Calculations on Hf₃Zr₂Si₄ in No. 14 with r2SCAN, quasi-harmonic to first order yield a mean linear thermal expansion coefficient at 300 K from r2SCAN of 7.3 ppm/°C, an average linear thermal expansion coefficient from 300 to 1000 K calculated with r2SCAN of 8.0 ppm/°C, a mode-averaged Grüneisen parameter at 300 K calculated with the r²SCAN functional of 1.54 and an isochoric temperature derivative of pressure at 300 K from r2SCAN of 3.22 MPa/K.